1. VNb (Fd$\bar{3}$m), constrained to the TaNb lattice: AM05 lowest ω$_{opt}$(Γ) (< 0 if imaginary) 125.5 cm^-1
2. Sr$_{3}$Mn$_{2}$Cu$_{2}$As$_{4}$ (P$\bar{3}$m1): r²SCAN ΔH$_{f}$ -0.94 eV/atom